Computed values

TM gives Nb3Mo5 (space group Amm2) a unit cell volume (16 atoms) of 261.1 Å³.

SevenNet-l3i5+D3(BJ) (machine-learned potential) predicts that InGa2AlSb4 (space group Aem2) has a unit cell volume (32 atoms) of 957.1 Å³.

SevenNet-l3i5 (machine-learned potential) predicts that RbO3 (space group I4/mcm) has a unit cell volume (32 atoms) of 639.6 Å³ and a volume per atom of 19.99 Å³.

LAK predicts that Zr2ZnIn (space group Pmmm) has a unit cell volume of 85.42 Å³ and a number of atoms in the cell of 4.

r2SCAN gives In2GaAlSb4 (space group Cm) a unit cell volume of 513.1 Å³ and a number of atoms in the cell of 16.

LDA predicts that Ca4MgTe5 (space group Immm) has a unit cell volume (Z = 2) of 589.1 Å³.

SevenNet-l3i5 (machine-learned potential) predicts that K2ReI6 (space group Fm-3m) has a unit cell volume (36 atoms) of 1477 Å³.

LDA gives Zr3S4Se2 (space group P3m1) a unit cell volume of 197.5 Å³, a number of atoms in the cell of 9 and a volume per atom of 21.94 Å³.

r2SCAN+U gives Mn2VO4 (space group Imma) a unit cell volume of 318.6 Å³ and a number of atoms in the cell of 28.

PBE gives Y2Hf4O11 (space group Cm) a unit cell volume (34 atoms) of 417.5 Å³.

HSE06 predicts that NbAg2 (space group P6/mmm) has a unit cell volume (3 atoms) of 51.42 Å³ and a volume per atom of 17.14 Å³.

r2SCAN+rVV10 gives ZrTi3Te8 (space group R-3m) a unit cell volume (hexagonal axes) of 1052 Å³ and a number of atoms in the cell of 36.

MACE-MPA-0 (machine-learned potential) predicts that Li2VBiO6 (space group R3) has a unit cell volume (hexagonal axes, Z = 3) of 340.2 Å³ and a volume per atom of 11.34 Å³.

PET-OMat-S (machine-learned potential) predicts that Ti5Nb2NiSi8 (space group Pm) has a unit cell volume (16 atoms) of 238.9 Å³.

PET-OMat-S (machine-learned potential) predicts that Ta2TiVC4 (space group Pmmm) has a unit cell volume of 84.14 Å³ and a number of formula units Z of 1.

PBEsol predicts that Pb2HfSnO6 (space group P4mm) has a unit cell volume (10 atoms) of 138.6 Å³ and a volume per atom of 13.86 Å³.

PBEsol gives BiTe (space group Fm-3m) a unit cell volume of 262.0 Å³ and a number of atoms in the cell of 8.

r2SCAN predicts that Ti2RuBi (space group P4/nmm) has a unit cell volume of 178.1 Å³ and a number of atoms in the cell of 8.

PET-OMat-S (machine-learned potential) predicts that B3 AlAs has a unit cell volume (8 atoms) of 188.4 Å³.

MEAM (force field) predicts that V5Ni (space group P6_3/mmc) has a unit cell volume (Z = 2) of 163.5 Å³ and a volume per atom of 13.63 Å³.

EAM (force field) predicts that Mo3Co3Cu (space group R3m) has a unit cell volume (hexagonal axes, Z = 3) of 291.7 Å³.

r2SCAN predicts that LiMn2CuAs2 (space group P-4m2) has a unit cell volume of 102.1 Å³, a number of atoms in the cell of 6 and a volume per atom of 17.01 Å³.

r2SCAN+D3(BJ) predicts that Co2AsPO8 (space group P-1) has a unit cell volume (12 atoms) of 118.3 Å³ and a volume per atom of 9.856 Å³.

SevenNet-l3i5 (machine-learned potential) gives B2 RuGa (space group Pm-3m) a unit cell volume (Z = 1) of 27.95 Å³.

LDA gives SiSn (space group R-3m) a unit cell volume (hexagonal axes, 12 atoms) of 314.0 Å³.

r2SCAN+rVV10 gives SO3 (space group P2_1/c) a unit cell volume of 203.2 Å³ and a number of atoms in the cell of 16.

PBEsol gives Li2LaInTe4 (space group P2/m) a unit cell volume (8 atoms) of 226.1 Å³.

rev-vdW-DF2 predicts that SnBrF3 (space group I4mm) has a unit cell volume of 216.1 Å³ and a number of formula units Z of 2.

r2SCAN+rVV10 gives Sc2MoGa5 (space group I4mm) a unit cell volume of 262.9 Å³ and a number of formula units Z of 2.

PBE gives Ir4C (space group Pm-3m) a unit cell volume of 67.63 Å³ and a number of formula units Z of 1.

SevenNet-l3i5+D3(BJ) (machine-learned potential) gives Tl2Ga2S3Se (space group R3m) a unit cell volume (hexagonal axes) of 681.9 Å³, a number of formula units Z of 3 and a volume per atom of 28.41 Å³.

r2SCAN gives YAlBr6 (space group C2/c) a unit cell volume of 1299 Å³ and a number of atoms in the cell of 32.